First-principles data

Within r2SCAN + spin-orbit coupling, K3Hg2Cl2F5 (I4/mmm) is found to have a spin splitting of the valence band of 0.00 meV, a linear-in-k valence-band spin-splitting parameter of 0.00 eV Å, a spin-orbit-induced spin splitting in the conduction band of 0.00 meV and a k-linear conduction-band spin-splitting coefficient of 0.00 eV Å.
Within r2SCAN+D3(BJ), trigonal ordered Cs0.5K0.5AgTe (P-3m1, #164) is found to have a formation enthalpy of -0.76 eV/atom.
The 193Ir Mössbauer spectrum of monoclinic IrBiI6 (C2, #5) was studied in r2SCAN+rVV10, where its Ir IS vs. Ir metal equals -1.83 mm/s.
An aluminum substitutional on tin (Al(Sn)) in tetragonal SnCdCuAgSe4 (I-4, #82) (under the most favorable growth conditions for the defect) was studied in r2SCAN+rVV10 with HSE06 band edges, where its energy of formation for net charge 0 with the electron chemical potential at the VBM equals 0.73 eV and its energy of formation for net charge -1 with the electron chemical potential at the VBM equals 0.76 eV.